Calculated properties

Ba₁₀Bi₇Sb₃O₃₀ (P-1), oxygen-site vacancy, 2i site at (0.37, 0.57, 0.12), under the growth conditions most favorable for the defect; r²SCAN with HSE06 band edges (remark: further charges may be stable); formation energy at the VBM for charge state +2: -0.04 eV; formation energy at the VBM for charge state 0: 0.82 eV; formation energy at the VBM for charge state -1: 2.06 eV; formation energy at the VBM for charge state -2: 3.07 eV